| Formula | Space group | Method | Result |
|---|---|---|---|
| BSe | P-62c | r2SCAN+rVV10 | sliding barrier ΔE_slide 0.06 meV/Å^2; sliding barrier ΔE_slide (larger value if there are two inequivalent gaps) 0.06 meV/Å^2 |
| Cu3Si4O10(OH)2 | P-1, no. 2 | r2SCAN+U+rVV10 | sliding barrier ΔE_slide 4.66 meV/Å^2; sliding barrier ΔE_slide (larger value if there are two inequivalent gaps) 4.66 meV/Å^2 |
| orthorhombic silicon diarsenide | Pbam, no. 55 | r2SCAN+D4 | sliding barrier ΔE_slide 0.72 meV/Å^2; sliding barrier ΔE_slide (larger value if there are two inequivalent gaps) 0.72 meV/Å^2 |
| gamma-iron(III) oxide-hydroxide | Cmc2_1, no. 36 | r2SCAN+U+rVV10 | sliding barrier ΔE_slide 20.10 meV/Å^2; sliding barrier ΔE_slide (larger value if there are two inequivalent gaps) 20.10 meV/Å^2 |
| gold monoiodide | P4_2/ncm, no. 138 | r2SCAN+D4 | sliding barrier ΔE_slide 4.64 meV/Å^2 |
| bismuth antimonide | R-3c, no. 167 | r2SCAN+rVV10 | sliding barrier ΔE_slide 1.89 meV/Å^2; sliding barrier ΔE_slide (larger value if there are two inequivalent gaps) 13.03 meV/Å^2 |
| La4Ru2I | R-3m, no. 166 | r2SCAN+rVV10 | sliding barrier ΔE_slide 5.87 meV/Å^2; sliding barrier ΔE_slide (larger value if there are two inequivalent gaps) 5.87 meV/Å^2 |
| Ge2Te3 | R-3m, no. 166 | r2SCAN+rVV10 | sliding barrier ΔE_slide 2.95 meV/Å^2; sliding barrier ΔE_slide (larger value if there are two inequivalent gaps) 2.95 meV/Å^2 |